Calculated properties

compound & symmetry & system & method & zero-phonon line for hole capture in charge state 0 [eV] & structural relaxation energy after a defect of charge 0 captures a hole [eV] & Eem (radiative h⁺ capture, initial charge 0) [eV] & luminescence band width at room temperature for capture of a hole by the defect with charge 0 [eV] \\
\hline
3C-SiC & F-43m & K on Si's site & HSE06 hybrid DFT & 1.40 & 0.16 & 1.25 & 0.21 \\